DFT results

When W$_{2}$Mo (I4/mmm) is calculated with PBEsol, the minimum optical phonon frequency ω$_{min}$ at the Γ point (imaginary modes negative) is 149.2 cm-1, the e-ph resistivity at 300 K (I ∥ ab) is 5.499 μΩ cm, the phonon-induced electrical resistivity in the c direction at 300 K is 5.593 μΩ cm, the total EPC strength λ is 0.328 and the mean free path l$_{e}$ of conduction electrons at 300 K is 14.98 nm.
When SrBrO2(ClO2) (Cm) is calculated with r2SCAN, the high-frequency dielectric constant is 3.15, the min ω$_{opt}$(Γ) is 86 cm-1 and the frequency of the highest optical mode at the Γ point (LO–TO splitting included) is 855 cm-1.